Simulation summary

Cu2PbO2 (space group C2/c) by mBJ → me* 0.45 m₀
ordered Hg0.75Cd0.25 (space group P6_3/mmc) by r2SCAN+rVV10 → density 12.86 g/cm3, E_coh 0.87 eV atom⁻¹, electronic DOS g(EF) 0.36 per eV per atom
LiGdSiSe4 (space group Pnma) by r2SCAN → V/N 25.9 Å³ per atom
ordered In0.25Al0.75P (space group Pm), at 0.5 GPa by PBEsol → reciprocal of the direction-averaged inverse hole effective mass 0.371 m₀
BGaP2 (space group P-4m2) by LDA → calculated band-gap energy 0.17 eV
Ir5PtBe4 (space group P4/mmm) by r2SCAN → E_f -0.52 eV atom⁻¹
Sn2Si4C3Ge3 (space group Cm) by r2SCAN → calculated band-gap energy 0.00 eV
rutile-type MnF2 by r2SCAN+U+rVV10 → density 3.94 g/cm3, energy relative to competing phases -218 meV/atom [measured: density 3.922 g/cm³ (rutile, 298 K, pycnometry)]
Sr5Cr5O14 (space group R-3m) by r2SCAN+U → V/N 12.6 Å³ per atom
CuVF7 (space group P-1) by r2SCAN+U → density 3.47 g/cm3, energy relative to competing phases 12 meV/atom
HfNbC2 (space group P4/mmm) by PBEsol → frequency of the lowest Γ-point optical mode (negative values denote imaginary frequencies) 192.9 cm⁻¹, phonon resistivity ρph perpendicular to c at room temperature 21.49 uOhm cm, phonon-limited resistivity along the c axis at room temperature 14.55 uOhm cm, electron-phonon interaction constant lambda 0.609, electronic mean free path at room temperature 5.971 nm
Na3SbS4 (space group I-43m) by PBE → calculated band-gap energy 2.01 eV
VNbC (space group P3m1) by r2SCAN → C13 123.2 GPa, C33 433.1 GPa, C44 66.41 GPa, unscreened plasma energy in the basal plane 2.701 eV, ρ × λ (directional average) 23.83 10⁻¹⁶ Ω m², (ρλ)_ab 25.60 10⁻¹⁶ Ω m²
B2 CaCd (space group Pm-3m) by PBEsol → V/N 26.8 Å³ per atom
Y2Sc4GaN7 (space group R3m), on the lattice of Y2Sc4InN7 by PBEsol (remark: doubtful: the gap is so narrow that the bands may be inverted) → reciprocal of the direction-averaged inverse hole effective mass 0.571 m₀
ZrTaNb2N4 (space group P4mm) by PET-OMat-S (machine-learned potential) → frequency of the lowest Γ-point optical mode (negative values denote imaginary frequencies) 64.73 cm⁻¹